Mn3Ni24Ge5 (Pm-3m), double counting: fixed, kelvin: 600; r2SCAN+DMFT at 600 K with a fixed double counting, paramagnetic; DMFT-calculated electronic gap of the paramagnet 0.0 eV; largest dynamically screened local magnetic moment along a single axis in the paramagnetic phase (DMFT) 3.42 Bohr magnetons; largest instantaneous local magnetic moment along one axis from DMFT 3.61 Bohr magnetons
LaNi3Au2 (P6/mmm, no. 191), double counting: fixed, bands: pbesol, kelvin: 600; PBEsol+DMFT at 600 K with a fixed double counting, paramagnetic; DMFT-calculated electronic gap of the paramagnet 0.0 eV; DMFT mass enhancement 1.67; γ_DMFT per f.u. 18.1 mJ/(mol K²); largest dynamically screened local magnetic moment along a single axis in the paramagnetic phase (DMFT) 0.17 Bohr magnetons; largest instantaneous local magnetic moment along one axis from DMFT 1.01 Bohr magnetons
Nb5Te4 (I4/m, no. 87); PBEsol+DMFT at 600 K with a fixed double counting, paramagnetic; DMFT-calculated electronic gap of the paramagnet 0.0 eV; DMFT mass enhancement 1.13; γ_DMFT per f.u. 15.0 mJ/(mol K²); largest instantaneous local magnetic moment along one axis from DMFT 1.75 Bohr magnetons; largest dynamically screened local magnetic moment along a single axis in the paramagnetic phase (DMFT) 0.15 Bohr magnetons
Co2Pd3Zn4 (I4/mmm), double counting: fixed, bands: r2scan, kelvin: 600; r2SCAN+DMFT at 600 K with a fixed double counting, paramagnetic; DMFT-calculated electronic gap of the paramagnet 0.0 eV
NiPd5 (C2/m, no. 12), u: 4.5, double counting: fixed, bands: pbesol, kelvin: 600; PBEsol+DMFT at 600 K with U = 4.5 eV and a fixed double counting, paramagnetic; DMFT-calculated electronic gap of the paramagnet 0.0 eV; DMFT mass enhancement 1.49; γ_DMFT per f.u. 53.7 mJ/(mol K²); largest dynamically screened local magnetic moment along a single axis in the paramagnetic phase (DMFT) 0.65 Bohr magnetons; largest instantaneous local magnetic moment along one axis from DMFT 1.14 Bohr magnetons
HfFeAl (Cmcm, no. 63), double counting: fixed, bands: pbesol, kelvin: 600; PBEsol+DMFT at 600 K with a fixed double counting, paramagnetic; DMFT-calculated electronic gap of the paramagnet 0.0 eV; DMFT mass enhancement 1.77; γ_DMFT per f.u. 16.9 mJ/(mol K²); largest dynamically screened local magnetic moment along a single axis in the paramagnetic phase (DMFT) 1.00 Bohr magnetons; largest instantaneous local magnetic moment along one axis from DMFT 2.03 Bohr magnetons
Y3Ni2Si2 (Pbcm), double counting: fixed, bands: r2scan, kelvin: 600; r2SCAN+DMFT at 600 K with a fixed double counting, paramagnetic; DMFT-calculated electronic gap of the paramagnet 0.0 eV; DMFT mass enhancement 1.06; γ_DMFT per f.u. 14.5 mJ/(mol K²); largest dynamically screened local magnetic moment along a single axis in the paramagnetic phase (DMFT) 0.05 Bohr magnetons; largest instantaneous local magnetic moment along one axis from DMFT 0.97 Bohr magnetons
LaV3Sb4 (Cm), double counting: fixed, bands: pbesol, kelvin: 600; PBEsol+DMFT at 600 K with a fixed double counting, paramagnetic; DMFT-calculated electronic gap of the paramagnet 0.0 eV; DMFT mass enhancement 1.63; γ_DMFT per f.u. 22.8 mJ/(mol K²); largest dynamically screened local magnetic moment along a single axis in the paramagnetic phase (DMFT) 0.84 Bohr magnetons; largest instantaneous local magnetic moment along one axis from DMFT 2.13 Bohr magnetons